DFT results

- Si(111) terminated with 2/3 F and 1/3 Cl under +1% strain: VASP (PBE) grafting energy E_graft -0.767 eV per site, ionisation potential 6.22 eV, electron affinity 5.71 eV
- +1%-strained (111)-oriented diamond with a mixed 2:1 fluorine/hydrogen termination: PBEsol grafting energy E_graft 0.686 eV per site
- germanium (111) surface strained by +3% with arsenic, fluorine and antimony each occupying a third of the sites: PBEsol grafting energy E_graft -0.257 eV per site